HfVN$_2$ in P$\bar{6}$m2 was studied in PBEsol, where its volume of the conventional unit cell (Z = 1) equals 39.46 Å³.

Within r2SCAN+rVV10, ZrIBr in R$\bar{3}$m is found to have a volume of the conventional unit cell (hexagonal axes) of 1003 Å³ and a number of formula units Z of 12.

Within SevenNet-0 (machine-learned potential), HfTi2WN4 in Pmm2 is found to have a volume of the conventional unit cell of 81.98 Å³, a number of formula units Z of 1 and a volume per atom of 10.25 Å³.

AlBN$_2$ in P3m1 was studied in PBEsol, where its volume of the conventional unit cell (4 atoms) equals 32.87 Å³ and its volume per atom equals 8.218 Å³.

SiSn in R$\bar{3}$m was studied in PBEsol, where its volume of the conventional unit cell (hexagonal axes) equals 322.4 Å³ and its number of formula units Z equals 6.

Within PBEsol, Pb$_2$Si$_3$C$_3$ in Pm is found to have a volume of the conventional unit cell (Z = 1) of 127.4 Å³.

Within PET-OMat-S (machine-learned potential), Sc$_2$AlGa$_3$N$_6$ in P2/m is found to have a volume of the conventional unit cell of 122.8 Å³ and a number of atoms in the cell of 12.

Within PBEsol, NaIn$_2$Cl$_3$ in C2/m is found to have a volume of the conventional unit cell of 331.7 Å³ and a number of atoms in the cell of 12.

CoIr$_3$Si$_4$ in Pm was studied in PBE+rVV10L, where its volume of the conventional unit cell equals 109.0 Å³ and its number of atoms in the cell equals 8.

Within r²SCAN, PtSO$_4$ in Im$\bar{3}$m is found to have a volume of the conventional unit cell of 1473 Å³ and a number of formula units Z of 12.

Cd2HgS3 in P63mc was studied in HSE06, where its volume of the conventional unit cell (12 atoms) equals 307.9 Å³.

SnPbSi3CGe4 in Cm was studied in PBE, where its volume of the conventional unit cell (Z = 2) equals 445.2 Å³.

rhombohedral CsZn2ScBr8 in R-3, no. 148 was studied in r2SCAN+rVV10, where its volume of the conventional unit cell (hexagonal axes) equals 1091 Å³, its number of atoms in the cell equals 36 and its volume per atom equals 30.31 Å³.

Ca$_2$FeO$_3$Cl$_2$ in C2/m was studied in r2SCAN+U, where its volume of the conventional unit cell equals 289.1 Å³, its number of formula units Z equals 2 and its volume per atom equals 18.07 Å³.

Ti$_4$WMo$_3$C$_4$ in R3m was studied in PET-MAD-S 1.6 (machine-learned potential), where its volume of the conventional unit cell (hexagonal axes) equals 450.6 Å³ and its number of atoms in the cell equals 36.

Within r²SCAN, Ni$_6$Cd$_2$TlSn$_2$ in R$\bar{3}$m is found to have a volume of the conventional unit cell (hexagonal axes, Z = 6) of 1078 Å³.

CoSc$_2$HfO$_6$ in Ibca was studied in r2SCAN+U, where its volume of the conventional unit cell equals 946.4 Å³ and its number of atoms in the cell equals 80.

HgNO3 in R3m was studied in MACE-MPA-0 (machine-learned potential) (remark: doubtful: it relaxed to a cell whose proportions differ from the given one's by over 8%), where its volume of the conventional unit cell (hexagonal axes) equals 273.5 Å³, its number of formula units Z equals 3 and its volume per atom equals 18.23 Å³.

Within PBEsol, Au3TaSe4 in P-43m is found to have a volume of the conventional unit cell of 217.2 Å³ and a number of atoms in the cell of 8.

AgCuF$_6$ in P312 was studied in LDA, where its volume of the conventional unit cell equals 91.87 Å³ and its number of atoms in the cell equals 8.

Within PET-OMat-S (machine-learned potential), Li$_2$GaInI$_6$ in Fm$\bar{3}$m is found to have a volume of the conventional unit cell (40 atoms) of 1684 Å³ and a volume per atom of 42.11 Å³.

Nb2Sn3 in Cmce was studied in PET-OMat-S (machine-learned potential), where its volume of the conventional unit cell (Z = 8) equals 873.4 Å³ and its volume per atom equals 21.84 Å³.

Within PBEsol, Pd3Cu2Ge in Cmmm is found to have a volume of the conventional unit cell (Z = 2) of 161.3 Å³.

TiAs in P-6m2 was studied in HSE06, where its volume of the conventional unit cell (2 atoms) equals 34.59 Å³.